First-principles data

When the (311) surface of L12 FePd3 (Pm-3m) (4.6 Å film) is calculated with r2SCAN meta-GGA, the average nearest-neighbor distance is 2.451 Å, the slab thickness between the outermost nuclei is 3.207 Å and the minimum interatomic distance is 2.381 Å.
When electrons as charge carriers in Sc$_{2}$WO$_{6}$ (P321) is calculated with r²SCAN + SOC, the maximum power factor divided by relaxation time at 300 K is 4.3 ×10¹⁰ W/(m K² s), the maximum power factor divided by relaxation time at 600 K is 6.4 ×10¹⁰ W/(m K² s) and the maximum power factor divided by relaxation time at 900 K is 7.6 ×10¹⁰ W/(m K² s).